Computed values

1. YRuRhSi2 (I-4m2): r2SCAN Fermi-level DOS projected onto Y 4d orbitals (per eV per Y atom) 0.49, Fermi-level DOS projected onto Ru 4d orbitals (per eV per Ru atom) 0.37, Fermi-level DOS projected onto Rh 4d orbitals (per eV per Rh atom) 0.21, Fermi-level DOS projected onto Si 3p orbitals (per eV per Si atom) 0.14
2. RuRhZnSi (F-43m): r2SCAN Fermi-level DOS projected onto Ru 4d orbitals (per eV per Ru atom) 0.46, Fermi-level DOS projected onto Rh 4d orbitals (per eV per Rh atom) 0.24, Fermi-level DOS projected onto Zn 3d orbitals (per eV per Zn atom) 0.018, Fermi-level DOS projected onto Si 3p orbitals (per eV per Si atom) 0.11
3. LaMg3Ru (P21/m): r2SCAN Fermi-level DOS projected onto La 5d orbitals (per eV per La atom) 0.73, Fermi-level DOS projected onto La 4f orbitals (per eV per La atom) 0.089, Fermi-level DOS projected onto Ru 4d orbitals (per eV per Ru atom) 0.68